DFT results

* ScAl3BN5 (Cm): DFT-HSE06 mean distance d<sub>avg</sub> of the 4 nearest atoms from the Sc site 2.063 angstrom